| Compound | Space group | Functional | Remark | Unit cell volume [Å³] | Number of atoms in the cell |
|---|---|---|---|---|---|
| HOF | P2₁2₁2₁ | HSE06+D3 | doubtful: two programs disagree under rVV10 | 120.6 | 12 |